KAuF4 (I4/mcm)
functional: r²SCAN
elastic shear modulus: 10.9 GPa
E: 28.8 GPa
Poisson's ratio: 0.33
D_calc: 5.08 g/cc
modulus of hydrostatic compression: 27.2 GPa
Ranganathan–Ostoja-Starzewski anisotropy index: 0.43
experiment: density = 5.07 g/cm³ (KBrF4 type, powder, X-ray density)

niobium iron boride Nb₂FeB₂ (#127)
functional: r²SCAN
elastic shear modulus: 169 GPa
E: 414 GPa

MgSeF6 (P21/c)
functional: r²SCAN
elastic shear modulus: 29.5 GPa
E: 64.5 GPa
Poisson's ratio: 0.09
D_calc: 3.41 g/cc
modulus of hydrostatic compression: 25.3 GPa
Ranganathan–Ostoja-Starzewski anisotropy index: 2.3

ordered Hf₀.₅Ti₀.₅Ir (#123)
functional: r²SCAN
elastic shear modulus: 81.8 GPa
E: 219 GPa
Poisson's ratio: 0.34
D_calc: 15.7 g/cc
modulus of hydrostatic compression: 231 GPa
Ranganathan–Ostoja-Starzewski anisotropy index: 0.19

Ni₂NbBO₆ (#62)
functional: r²SCAN+U
elastic shear modulus: 90.7 GPa
E: 235 GPa
Poisson's ratio: 0.30
D_calc: 5.38 g/cc
modulus of hydrostatic compression: 193 GPa
Ranganathan–Ostoja-Starzewski anisotropy index: 0.09

CaNiZn4 (Pmma)
functional: r²SCAN
elastic shear modulus: 26.4 GPa
E: 70.2 GPa
Poisson's ratio: 0.33
D_calc: 5.98 g/cc
modulus of hydrostatic compression: 67.8 GPa
Ranganathan–Ostoja-Starzewski anisotropy index: 1.5

intermetallic Ba₂In₄GaAl₃ (#115)
functional: r²SCAN
elastic shear modulus: 24.4 GPa
E: 62.3 GPa
Poisson's ratio: 0.28
D_calc: 5.51 g/cc
modulus of hydrostatic compression: 46.3 GPa

CuScHf2N4 (P-3m1)
functional: r²SCAN
elastic shear modulus: 69 GPa
E: 187 GPa

intermetallic Li₁₃Ag₃ (#38)
functional: r²SCAN
elastic shear modulus: 7 GPa
E: 19 GPa

CaNbO3 (Pnma)
functional: r²SCAN
elastic shear modulus: 83 GPa
E: 215 GPa

ScPdAs (Pnma)
functional: r²SCAN
elastic shear modulus: 60.1 GPa
E: 156 GPa
Poisson's ratio: 0.30
D_calc: 7.33 g/cc
modulus of hydrostatic compression: 130 GPa
Ranganathan–Ostoja-Starzewski anisotropy index: 0.12

palladium gold antimonide Pd₆AuSb (#123)
functional: r²SCAN
elastic shear modulus: 31.1 GPa
E: 87.9 GPa
Poisson's ratio: 0.41
D_calc: 12.5 g/cc
modulus of hydrostatic compression: 171 GPa
Ranganathan–Ostoja-Starzewski anisotropy index: 4.8

magnesium platinum silicide Mg₂PtSi₂ (#12)
functional: r²SCAN
elastic shear modulus: 38.5 GPa
E: 103 GPa
Poisson's ratio: 0.34
D_calc: 5.82 g/cc
modulus of hydrostatic compression: 103 GPa
Ranganathan–Ostoja-Starzewski anisotropy index: 1.9

magnesium nickel fluoride MgNi₂F₆ (#162)
functional: r²SCAN+U
elastic shear modulus: 50.5 GPa
E: 131 GPa
Poisson's ratio: 0.30
D_calc: 4.35 g/cc
modulus of hydrostatic compression: 107 GPa
Ranganathan–Ostoja-Starzewski anisotropy index: 0.49

calcium platinum tin silicide Ca₂Pt₄SnSi₃ (#115)
functional: r²SCAN
elastic shear modulus: 35.3 GPa
E: 97.2 GPa
Poisson's ratio: 0.38
D_calc: 9.55 g/cc
modulus of hydrostatic compression: 128 GPa
Ranganathan–Ostoja-Starzewski anisotropy index: 1.2

intermetallic TiCu₅Zn₄ (#123)
functional: r²SCAN
elastic shear modulus: 41.3 GPa
E: 112 GPa
Poisson's ratio: 0.36
D_calc: 8.13 g/cc
modulus of hydrostatic compression: 136 GPa
Ranganathan–Ostoja-Starzewski anisotropy index: 11